Simulation summary

compound	space group	method	result
Li₂La₂Ge₃	Cmcm	PET-MAD-S 1.6 (machine-learned potential)	volume of the unit cell 610.4 Å³; number of atoms in the cell 28
V2CSb	P63/mmc	PET-OMat-S (machine-learned potential)	volume of the unit cell (8 atoms) 109.1 Å³
Zr₂FeSi₃	P6₃/mmc	PBEsol	volume of the unit cell 171.7 Å³; number of formula units Z 2; volume per atom 14.31 Å³
Cs₂NaVO₄	Cmc2₁	PBE	volume of the unit cell 699.5 Å³; number of atoms in the cell 32
PtAu₆In	Amm2	r2SCAN	volume of the unit cell 281.0 Å³; number of formula units Z 2; volume per atom 17.56 Å³
infinite-layer LaNiO₂	-	optB88-vdW	volume of the unit cell 52.76 Å³; number of atoms in the cell 4
C-type Lu₂Si₂O₇	-	SevenNet-0 (machine-learned potential)	volume of the unit cell 279.7 Å³; number of atoms in the cell 22
fcc Mo	-	PET-OMat-S (machine-learned potential)	volume of the unit cell (4 atoms) 63.87 Å³
Ti4Cd3Hg	I4/mmm	BEEF-vdW	volume of the unit cell 309.7 Å³; number of atoms in the cell 16; volume per atom 19.35 Å³
Ag₃TlHfS₄	P4̄3m	HSE06	volume of the unit cell 250.3 Å³; number of formula units Z 1
Sr₇Hf(BO₃)₆	R3̄	r2SCAN	volume of the unit cell (hexagonal axes) 1273 Å³; number of formula units Z 3
C₃S₈	P1̄	r²SCAN+D3(BJ)	volume of the unit cell 448.1 Å³; number of formula units Z 2
δ-TaNi₃	-	EAM (force field)	volume of the unit cell (8 atoms) 95.45 Å³; volume per atom 11.93 Å³
Y₂Pt₂Cu	Immm	optB88-vdW	volume of the unit cell (Z = 2) 203.0 Å³
Sc₃PtZn₂	P3̄m1	optB86b-vdW	volume of the unit cell (Z = 1) 107.6 Å³
LiCu₂BiS₄	I4̄2m	WC	volume of the unit cell 329.4 Å³; number of atoms in the cell 16